Computed values

formula & symmetry & theory & result \\
\hline
CdO & I4/m & r²SCAN & cell volume 309.1 Å³; number of atoms in the cell 16 \\
chalcopyrite CuInS$_{2}$ & - & r²SCAN & unit cell volume 340.0 Å³; number of formula units Z 4; volume per atom 21.25 Å³ \\
Li$_{2}$Na$_{2}$Se$_{3}$Te & P3m1 & PBE+D3(BJ) & unit cell volume 182.7 Å³; number of atoms in the cell 8 \\
Ce$_{2}$Rb$_{2}$S$_{5}$ & Cmce & r2SCAN+rVV10 & unit-cell volume 946.4 Å³; number of atoms in the cell 36; volume per atom 26.29 Å³ \\
O$_{2}$V & Pnma & PET-OMat-S (machine-learned potential) & unit cell volume (Z = 4) 195.5 Å³; volume per atom 16.29 Å³ \\
Cl$_{6}$K$_{2}$S & C2/m & PET-OMAD-S (machine-learned potential) & cell volume (18 atoms) 447.8 Å³ \\
BaSrPd2Pb6 & Amm2 & MACE-MPA-0 (machine-learned potential) & unit cell volume 612.0 Å³; number of formula units Z 2 \\
MoPd$_{3}$ & Pmm2 & EAM (force field) & conventional cell volume 62.35 Å³; number of formula units Z 1 \\
BiSb$_{5}$Te$_{9}$ & Cm & rev-vdW-DF2 & unit cell volume 991.6 Å³; number of formula units Z 2 \\
CoMnNi$_{6}$ & R$\bar{3}$m & MEAM (force field) & unit cell volume (hexagonal axes, Z = 3) 268.3 Å³; volume per atom 11.18 Å³ \\
ordered Pd$_{5}$Zn$_{0.75}$Cd$_{0.25}$ & I4/mmm & PBEsol & cell volume 696.5 Å³; number of atoms in the cell 48 \\
SrBiO2Br & P4/mmm & r2SCAN+rVV10 & unit-cell volume (Z = 2) 206.2 Å³ \\
Cu$_{2}$Nb & P6/mmm & PET-MAD-S 1.6 (machine-learned potential) & cell volume V (3 atoms) 40.79 Å³; volume per atom 13.60 Å³ \\
AgNO$_{2}$ & Imm2 & PBEsol & cell volume 106.5 Å³; number of formula units Z 2 \\
AlLa2 & P4/mmm & r2SCAN+D3(BJ) & volume of the conventional unit cell 180.3 Å³; number of formula units Z 2 \\
NaSn2Sb2 & R-3m & vdW-DF-cx & conventional cell volume (hexagonal axes) 454.1 Å³; number of formula units Z 3 \\
MgPdTeO6 & P312 & HSE06 & unit cell volume 100.6 Å³; number of formula units Z 1 \\
orthorhombic LaO$_{4}$Ta & - & PET-MAD-S 1.6+D3(BJ) (machine-learned potential) & conventional cell volume (24 atoms) 323.5 Å³ \\
Cu$_{7}$W & Fm$\bar{3}$m & r²SCAN & unit cell volume 392.7 Å³; number of atoms in the cell 32 \\
Ac$_{2}$BiTe & Pmmn & r²SCAN & unit cell volume 315.1 Å³; number of atoms in the cell 8; volume per atom 39.39 Å³ \\
Li6Bi7Te14 & P2/m & r2SCAN+rVV10 & unit cell volume 1618 Å³; number of formula units Z 2 \\
Ba$_{2}$Mo$_{5}$NO$_{8}$ & P4/mmm & r²SCAN & volume of the unit cell (16 atoms) 202.6 Å³; volume per atom 12.66 Å³ \\
NiPt$_{7}$Si$_{8}$ & Pm & PET-OMat-S (machine-learned potential) & unit cell volume (16 atoms) 239.0 Å³; volume per atom 14.94 Å³ \\
Ti2ClF5 & C2/m & r2SCAN+rVV10 & cell volume V 498.6 Å³; number of atoms in the cell 32 \\
CoNbRu & P6$_{3}$/mmc & r²SCAN & unit cell volume (Z = 2) 81.71 Å³ \\
O$_{6}$Sr$_{2}$TiZr & Fm$\bar{3}$m & r²SCAN & cell volume V 521.4 Å³; number of formula units Z 4 \\
As$_{2}$In$_{3}$N & I$\bar{4}$m2 & PBE+D3(BJ) & cell volume 286.8 Å³; number of formula units Z 2; volume per atom 23.90 Å³ \\
InGa3As4 & P-43m & r²SCAN & unit cell volume 193.1 Å³; number of atoms in the cell 8 \\
Sr3(BO3)2 & R-3c & r2SCAN+rVV10 & volume of the unit cell (hexagonal axes, 66 atoms) 874.5 Å³ \\
As$_{2}$Fe$_{2}$K & I4/mmm & PBEsol & cell volume V (Z = 2) 187.9 Å³ \\
Ca2SnSiO4I2 & P-1 & r2SCAN+rVV10 & unit cell volume 406.8 Å³; number of formula units Z 2 \\
PbSb & Fm$\bar{3}$m & MS2 & unit-cell volume 241.4 Å³; number of formula units Z 4; volume per atom 30.18 Å³ \\